Crystal; Symmetry; System; Theory; Remark; Result; experimental value
farringtonite-type cobalt phosphate (Co3(PO4)2); -; -; r2SCAN+U; -; "molar heat capacity at constant volume at 50 K 32 J/(mol K); molar heat capacity at constant volume at 100 K 92 J/(mol K); molar heat capacity at constant volume at 200 K 172 J/(mol K); molar heat capacity at constant volume at 298 K 218 J/(mol K); molar heat capacity at constant volume at 600 K 283 J/(mol K); molar heat capacity at constant volume at 1000 K 308 J/(mol K)"; -
HfPdSi; C2/m; -; DFT (r2SCAN); -; "lowest optical phonon frequency at Γ (imaginary shown as negative) 109.6 cm-1; direction-averaged CLTE at 300 K 8.485 ppm/°C; thermodynamic Grüneisen parameter γ_th at 300 K 1.940; Cp (300 K) 69.96 J/(mol K); third-law entropy at 298.15 K 94.02 J/(mol K)"; -
(11-20) V2PdAgS4 surface; P-3m1, no. 164; 4.7 Å slab; PBEsol+DMFT; -; coefficient of the T-linear term in the electronic heat capacity 30.016 mJ/(mol K²); -
HfFe6Ga6; Immm, no. 71; -; DFT (r2SCAN); -; "energy above the convex hull 0.0 meV atom⁻¹; E_coh 4.20 eV atom⁻¹; N(E_F) 0.37 per eV per atom; Sommerfeld constant without mass enhancement 11.2 mJ/(mol K²); D_calc 8.60 g/cm³; formation energy with SOC -0.246 eV atom⁻¹"; -
TaNb3Mn8; P1, no. 1; -; DFT (r2SCAN); -; "E_coh 4.46 eV atom⁻¹; N(E_F) 0.79 per eV per atom; Sommerfeld constant without mass enhancement 22.3 mJ/(mol K²); D_calc 8.56 g/cm³; formation energy with SOC -0.039 eV atom⁻¹"; -
ThPtAl; P-62m, no. 189; -; DFT (r2SCAN); -; "energy above the convex hull 0.0 meV atom⁻¹; E_coh 6.23 eV atom⁻¹; N(E_F) 0.33 per eV per atom; Sommerfeld constant without mass enhancement 2.31 mJ/(mol K²); D_calc 11.76 g/cm³; formation energy with SOC -1.168 eV atom⁻¹"; -
SrTi2O5; Cmcm, no. 63; -; r2SCAN, harmonic, at constant volume; -; harmonic vibrational heat capacity at 298 K calculated with r2SCAN 153.6 J/(mol K); -
Fe5Si2B; I4/mcm, no. 140; -; PBEsol+DMFT at 600 K with a fixed double counting; -; "magnetic-ion character at the poorer band edge in DMFT, set to 0 if gapless or if a wide band determines the gap 0.00 %; electronic heat capacity coefficient by DMFT 69.6 mJ/(mol K²)"; -
amorphous Cu71Zr29 alloy; -; -; DFT (r2SCAN); a learned potential made the glass; "N(E_F) 0.62 per eV per atom; bare band specific-heat coefficient γ_b 1.8 ×10⁻⁴ k_B/K per atom"; -
Hf3TiBi2As2; P-6m2, no. 187; -; PBEsol+DMFT; -; coefficient of the T-linear term in the electronic heat capacity 5.576 mJ/(mol K²); -
CrB; Pnma; -; DFT (r2SCAN); -; "energy above the convex hull 32 meV atom⁻¹; E_coh 5.23 eV atom⁻¹; N(E_F) 0.87 per eV per atom; Sommerfeld constant without mass enhancement 4.10 mJ/(mol K²); D_calc 6.18 g/cm³"; CrB (orthorhombic (ξ), Cmcm): density = 6.05 g/cm³ (pycnometry)
CsGdP4O12; P21/c; -; DFT (r2SCAN); -; "molar heat capacity at constant volume at 50 K 59 J/(mol K); molar heat capacity at constant volume at 100 K 130 J/(mol K); molar heat capacity at constant volume at 200 K 227 J/(mol K); molar heat capacity at constant volume at 298 K 288 J/(mol K); molar heat capacity at constant volume at 600 K 383 J/(mol K); molar heat capacity at constant volume at 1000 K 421 J/(mol K)"; -
(110) Hf5Rh4Zn surface; P4/mmm, no. 123; 9.3 Å slab; PBEsol+DMFT; -; coefficient of the T-linear term in the electronic heat capacity 11.81 mJ/(mol K²); -
ScNiO3; Pnma, no. 62; -; PBEsol+DMFT; -; coefficient of the T-linear term in the electronic heat capacity 13.330 mJ/(mol K²); -
MgZr3Ir2NiIn2; Amm2, no. 38; -; PBEsol+DMFT; -; coefficient of the T-linear term in the electronic heat capacity 18.135 mJ/(mol K²); -
CaCu2SiS2Se2; Fmm2, no. 42; -; DFT (PBEsol); doubtful: it relaxed to a cell whose proportions differ from the given one's by over 8%; "lowest optical phonon frequency at Γ (imaginary shown as negative) 53.29 cm-1; orientationally averaged electronic relative permittivity ε_r,∞ 7.636; direction-averaged CLTE at 300 K 10.75 ppm/°C; thermodynamic Grüneisen parameter γ_th at 300 K 1.089; Cp (300 K) 182.96 J/(mol K); third-law entropy at 298.15 K 265.44 J/(mol K)"; -
YIrPdGe2; I-4m2, no. 119; -; DFT (r2SCAN); -; "energy above the convex hull 68 meV atom⁻¹; E_coh 5.40 eV atom⁻¹; N(E_F) 0.49 per eV per atom; Sommerfeld constant without mass enhancement 5.75 mJ/(mol K²); D_calc 9.92 g/cm³; formation energy with SOC -0.770 eV atom⁻¹"; -
Ti4CrS4; I4/m, no. 87; keeping the V4CrS4 lattice; PBEsol+DMFT; -; coefficient of the T-linear term in the electronic heat capacity 10.152 mJ/(mol K²); -
Sc4P3S; Pm-3m, no. 221; -; PET-OMAD-S (machine-learned potential); -; "direction-averaged CLTE at 300 K 10.38 ppm/°C; thermodynamic Grüneisen parameter γ_th at 300 K 1.567; Cp (300 K) 178.72 J/(mol K); third-law entropy at 298.15 K 184.64 J/(mol K)"; -
CoMnB; Fmmm, no. 69; -; PBEsol+DMFT; -; coefficient of the T-linear term in the electronic heat capacity 25.746 mJ/(mol K²); -
NiPt2Si2; P-1, no. 2; -; DFT (r2SCAN); -; "energy above the convex hull 103 meV atom⁻¹; E_coh 5.64 eV atom⁻¹; N(E_F) 0.46 per eV per atom; Sommerfeld constant without mass enhancement 5.40 mJ/(mol K²); D_calc 11.87 g/cm³; formation energy with SOC -0.548 eV atom⁻¹"; -
SiAs4Se8; F-43m, no. 216; -; r2SCAN+rVV10; -; "molar heat capacity at constant volume at 50 K 127 J/(mol K); molar heat capacity at constant volume at 100 K 226 J/(mol K); molar heat capacity at constant volume at 200 K 290 J/(mol K); molar heat capacity at constant volume at 298 K 307 J/(mol K); molar heat capacity at constant volume at 600 K 320 J/(mol K); molar heat capacity at constant volume at 1000 K 322 J/(mol K)"; -
Co3Ir2; C2/m, no. 12; -; DFT (r2SCAN); -; "molar heat capacity at constant volume at 50 K 33.5 J/(mol K); molar heat capacity at constant volume at 100 K 81.0 J/(mol K); molar heat capacity at constant volume at 200 K 111.0 J/(mol K); molar heat capacity at constant volume at 298 K 118.0 J/(mol K); molar heat capacity at constant volume at 600 K 123.0 J/(mol K); molar heat capacity at constant volume at 1000 K 124.0 J/(mol K)"; -
La3In4Si; I4/mcm, no. 140; -; DFT (r2SCAN); -; "energy above the convex hull 40 meV atom⁻¹; E_coh 3.93 eV atom⁻¹; N(E_F) 0.70 per eV per atom; Sommerfeld constant without mass enhancement 13.20 mJ/(mol K²); D_calc 6.58 g/cm³"; -